Simulation summary

Task: estimate the LAK result for Co2IrAl3 (P-3m1) (remark: doubtful: it includes the strain energy of another functional's geometry).
Answer: excess enthalpy over a mechanical mixture of Pm-3m CoAl and Pm-3m IrAl -13.15 meV per atom